First-principles data

YNbPd2Se5 [P3] by r²SCAN+rVV10 => net moment 0.0 μB/atom
orthorhombic BaMnO₂At [Cmcm] by r²SCAN+U+rVV10 => net moment 0.0 μB/atom